DFT results

Crystal	Space group	Functional	Energy of mixing ΔE$_{mix}$ (reference states: BaIr$_{2}$O$_{6}$ and BaCo$_{2}$O$_{6}$, both in space group P$\bar{3}$1m) [meV atom⁻¹]
trigonal BaCoIrO$_{6}$	P312	mBEEF	-84.88